DFT results

r²SCAN+rVV10 run on orthorhombic Na2ZnBr4 (space group Pnma, No. 62) finished: unit cell volume = 802.8 Å³, number of atoms in the cell = 28
rev-vdW-DF2 run on TaMn2 Laves phase finished: conventional cell volume (12 atoms) = 155.2 Å³
r²SCAN run on monoclinic La2WN3 (space group C2/m, No. 12) finished: volume of the conventional unit cell = 376.1 Å³, number of atoms in the cell = 24
SevenNet-l3i5 (machine-learned potential) run on Cd2STe (space group I-42d) finished: volume of the conventional unit cell = 493.8 Å³, number of formula units Z = 4, volume per atom = 30.86 Å³
r²SCAN run on orthorhombic KLaSi(CN2)4 (space group P21212, No. 18) finished: unit cell volume = 497.7 Å³, number of formula units Z = 2, volume per atom = 16.59 Å³
r²SCAN+rVV10 run on cubic RuCoAl2 (space group Fm-3m, No. 225) finished: volume of the unit cell = 196.0 Å³, number of atoms in the cell = 16
GGA-PBEsol run on orthorhombic AgNi5 (space group Pmmm, No. 47) finished: conventional cell volume = 68.85 Å³, number of atoms in the cell = 6
r²SCAN run on Ni3V2O8 (space group Cmce) finished: conventional cell volume (Z = 4) = 547.6 Å³
optPBE-vdW run on hexagonal Cu6In2BiSb (space group P-6m2, No. 187) finished: conventional cell volume (10 atoms) = 190.6 Å³, volume per atom = 19.06 Å³
PET-MAD-S 1.6 (machine-learned potential) run on CsCl-type MgAg finished: unit cell volume = 35.94 Å³, number of formula units Z = 1
PET-OMat-S (machine-learned potential) run on rhombohedral TiGeO4 (space group R-3m, No. 166) finished: cell volume (hexagonal axes) = 831.7 Å³, number of atoms in the cell = 36
LDA run on monoclinic Mg3Cu5O8 (space group Pm, No. 6) finished: unit-cell volume = 176.5 Å³, number of formula units Z = 1
PET-OMat-S (machine-learned potential) run on tetragonal CaScSn6 (space group P4/mmm, No. 123) finished: unit cell volume = 208.5 Å³, number of formula units Z = 1
vdW-DF-C09 run on hexagonal ZrN (space group P63/mmc, No. 194) finished: conventional cell volume = 47.67 Å³, number of formula units Z = 2
MACE-MPA-0 (machine-learned potential) run on cubic PtNiAl2 (space group Fm-3m, No. 225) finished: cell volume = 214.4 Å³, number of atoms in the cell = 16
MEAM (force field) run on rhombohedral Ir (space group R-3m, No. 166) finished: unit cell volume (hexagonal axes, 9 atoms) = 127.5 Å³
SCAN run on hexagonal KCdCO3F (space group P-6m2, No. 187) finished: unit cell volume (7 atoms) = 97.14 Å³, volume per atom = 13.88 Å³
GGA-PBEsol run on orthorhombic MoFeB2 (space group Pmc21, No. 26) finished: cell volume V (8 atoms) = 72.96 Å³
PET-OMat-S (machine-learned potential) run on tetragonal ZrTaFe2 (space group P4/mmm, No. 123) finished: cell volume V (4 atoms) = 60.60 Å³, volume per atom = 15.15 Å³
Stillinger-Weber (force field) run on Zn4TeS3 (space group P-43m) finished: volume of the unit cell = 177.1 Å³, number of atoms in the cell = 8
PET-MAD-S 1.6 (machine-learned potential) run on Cu3Au-type Pd3Sn finished: conventional cell volume (Z = 1) = 64.22 Å³
LDA run on cubic Ba3SrTe4 (space group Pm-3m, No. 221) finished: cell volume V = 314.4 Å³, number of formula units Z = 1
HSE run on tetragonal LiAu2SbS4 (space group I-4, No. 82) finished: conventional cell volume (Z = 2) = 366.0 Å³, volume per atom = 22.87 Å³
r²SCAN+rVV10 run on orthorhombic ScHf2Sn (space group Cmcm, No. 63) finished: cell volume V = 369.3 Å³, number of formula units Z = 4
r²SCAN run on rhombohedral Al7P2As5 (space group R3m, No. 160) finished: conventional cell volume (hexagonal axes) = 932.1 Å³, number of atoms in the cell = 42, volume per atom = 22.19 Å³
MACE-MPA-0 (machine-learned potential) run on triclinic LaB2O4Cl (space group P-1, No. 2) finished: cell volume (16 atoms) = 224.7 Å³
r²SCAN run on ZnVO2 (space group R-3m) finished: cell volume (hexagonal axes) = 117.8 Å³, number of formula units Z = 3
GGA-PBE run on trigonal Li2CeAs2 (space group P-3m1, No. 164) finished: cell volume V = 108.4 Å³, number of formula units Z = 1, volume per atom = 21.67 Å³
r²SCAN+rVV10 run on rhombohedral LiBe2O2 (space group R-3m, No. 166) finished: cell volume V (hexagonal axes, 15 atoms) = 120.8 Å³
r²SCAN run on La6RuAg2 (space group P21/c) finished: volume of the conventional unit cell (Z = 2) = 558.7 Å³
HSE12s+SOC run on YAuGa (space group C2/m) finished: unit cell volume (Z = 4) = 248.2 Å³, volume per atom = 20.69 Å³
SevenNet-0 (machine-learned potential) run on trigonal Ca2PbF6 (space group P-3m1, No. 164) finished: unit-cell volume = 136.6 Å³, number of atoms in the cell = 9